Computed values

At the r²SCAN level, Rh<sub>5</sub>SnSi [P4/mmm, tetragonal] shows a reflection dip wavelength λ<sub>dip</sub> of 530 nm and a reflectance at the dip of 55 %.
According to r²SCAN, La3Ir2Ge7 [Cmmm] has a reflection dip wavelength λ<sub>dip</sub> of 700 nm and a reflectance at the dip of 52 %.
At the r²SCAN level, CaNiRuAs<sub>2</sub> [I-4m2, tetragonal] shows a reflection dip wavelength λ<sub>dip</sub> of 410 nm and a reflectance at the dip of 34 %.
According to r²SCAN, BaCu<sub>4</sub>Si<sub>2</sub> [I4/mcm, tetragonal] has a reflection dip wavelength λ<sub>dip</sub> of 670 nm and a reflectance at the dip of 36 %.
At the r²SCAN+rVV10 level, La<sub>2</sub>PbSb [Cmcm, orthorhombic] shows a reflection dip wavelength λ<sub>dip</sub> of 530 nm and a reflectance at the dip of 40 %.
According to r²SCAN, YIrIn<sub>2</sub> [Cmcm, orthorhombic] has a reflection dip wavelength λ<sub>dip</sub> of 490 nm and a reflectance at the dip of 48 %.
According to r²SCAN, AgAu<sub>2</sub>Zn<sub>8</sub> [Immm, orthorhombic] has a reflection dip wavelength λ<sub>dip</sub> of 480 nm and a reflectance at the dip of 64 %.
According to r²SCAN, YIn<sub>2</sub>Sn [P4/mmm, tetragonal] has a reflection dip wavelength λ<sub>dip</sub> of 670 nm and a reflectance at the dip of 68 %.